{"compound": "cubic palladium indium gallium oxide (PdIn6Ga2O8)", "space_group": "Fm-3m", "system": "p-type conduction", "method": "HSE06+SOC", "remark": "The holes are so heavy that they may hop rather than move in bands, which the calculation assumes", "Seebeck coefficient at 600 K (doping 1e+18 per cm³) [μV/K]": 882, "Seebeck coefficient at 600 K (doping 1e+19 per cm³) [μV/K]": 684, "Seebeck coefficient at 600 K (doping 1e+20 per cm³) [μV/K]": 485, "Seebeck coefficient at 600 K (doping 1e+21 per cm³) [μV/K]": 284}
{"compound": "orthorhombic ordered Mg0.75Hg0.25S", "space_group": "Pmn21", "system": "p-type conduction", "method": "HSE06+SOC", "Seebeck coefficient at 600 K (doping 1e+18 per cm³) [μV/K]": 731, "Seebeck coefficient at 600 K (doping 1e+19 per cm³) [μV/K]": 533, "Seebeck coefficient at 600 K (doping 1e+20 per cm³) [μV/K]": 339, "Seebeck coefficient at 600 K (doping 1e+21 per cm³) [μV/K]": 163}
{"compound": "BiAlO3", "space_group": "Pcca", "system": "holes", "method": "HSE06+SOC", "Seebeck coefficient at 600 K (doping 1e+18 per cm³) [μV/K]": 701, "Seebeck coefficient at 600 K (doping 1e+19 per cm³) [μV/K]": 503, "Seebeck coefficient at 600 K (doping 1e+20 per cm³) [μV/K]": 308, "Seebeck coefficient at 600 K (doping 1e+21 per cm³) [μV/K]": 134}
{"compound": "La3Ga5HfO14", "space_group": "P321", "system": "holes", "method": "r²SCAN+SOC", "Seebeck coefficient at 600 K (doping 1e+18 per cm³) [μV/K]": 799, "Seebeck coefficient at 600 K (doping 1e+19 per cm³) [μV/K]": 601, "Seebeck coefficient at 600 K (doping 1e+20 per cm³) [μV/K]": 402, "Seebeck coefficient at 600 K (doping 1e+21 per cm³) [μV/K]": 203}
{"compound": "monoclinic NaBS2O8", "space_group": "P2/c", "system": "p-type conduction", "method": "r²SCAN+SOC", "remark": "The holes are so heavy that they may hop rather than move in bands, which the calculation assumes", "Seebeck coefficient at 600 K (doping 1e+18 per cm³) [μV/K]": 757, "Seebeck coefficient at 600 K (doping 1e+19 per cm³) [μV/K]": 559, "Seebeck coefficient at 600 K (doping 1e+20 per cm³) [μV/K]": 362, "Seebeck coefficient at 600 K (doping 1e+21 per cm³) [μV/K]": 171}
{"compound": "ZnAl2O4 spinel", "space_group": "Fd-3m", "system": "electrons", "method": "r²SCAN+SOC", "Seebeck coefficient at 600 K (doping 1e+18 per cm³) [μV/K]": -457, "Seebeck coefficient at 600 K (doping 1e+19 per cm³) [μV/K]": -263, "Seebeck coefficient at 600 K (doping 1e+20 per cm³) [μV/K]": -100}
{"compound": "monoclinic IrSbS4", "space_group": "C2/m", "system": "conduction-band electrons", "method": "HSE06+SOC", "Seebeck coefficient at 600 K (doping 1e+18 per cm³) [μV/K]": -688, "Seebeck coefficient at 600 K (doping 1e+19 per cm³) [μV/K]": -491, "Seebeck coefficient at 600 K (doping 1e+20 per cm³) [μV/K]": -307, "Seebeck coefficient at 600 K (doping 1e+21 per cm³) [μV/K]": -154}
{"compound": "SrBiO3", "space_group": "C2/c", "system": "electrons", "method": "HSE06+SOC", "Seebeck coefficient at 600 K (doping 1e+18 per cm³) [μV/K]": -527, "Seebeck coefficient at 600 K (doping 1e+19 per cm³) [μV/K]": -332, "Seebeck coefficient at 600 K (doping 1e+20 per cm³) [μV/K]": -153, "Seebeck coefficient at 600 K (doping 1e+21 per cm³) [μV/K]": -56}